First-principles data

Sc2SiTe (space group P63/mmc) (temperature: 300) was studied in r²SCAN, where its 4-phonon to total scattering rate ratio for heat-carrying modes (phonon BTE, r2SCAN, 300 K) equals 6.5 % and its Λ50 at 300 K (phonon BTE, r2SCAN) equals 36.9 nm.
Na10SrSn12 (space group I-43m) was studied in r²SCAN+rVV10, where its 4-phonon to total scattering rate ratio for heat-carrying modes (phonon BTE, r2SCAN, 300 K) equals 15.1 %.
AgCu2SbS4 (space group I-4) (temperature: 300) was studied in r²SCAN+rVV10, where its 4-phonon to total scattering rate ratio for heat-carrying modes (phonon BTE, r2SCAN, 300 K) equals 28.9 % and its Λ50 at 300 K (phonon BTE, r2SCAN) equals 39.8 nm.